Computed values

With DFT-HSE06, we obtain for LuSbSe [I4/mmm] (lattice parameters set to ScSbSe values) (remark: doubtful: differences from other cells or methods may come from unequal k-meshes, smearings or other settings) a minimum optical phonon frequency ω_min at the Γ point (imaginary modes negative) of -66.72 cm⁻¹.
With DFT-HSE06, we obtain for In2WTi5 [I4/mmm] a minimum optical phonon frequency ω_min at the Γ point (imaginary modes negative) of -50.71 cm⁻¹.
With DFT-PBEsol, we obtain for Ta2Cr3Mn [R-3m] a minimum optical phonon frequency ω_min at the Γ point (imaginary modes negative) of 144.3 cm⁻¹.
With DFT-PBEsol, we obtain for ordered MgSi0.5Sn0.5 [I4/mmm] a minimum optical phonon frequency ω_min at the Γ point (imaginary modes negative) of 88.10 cm⁻¹.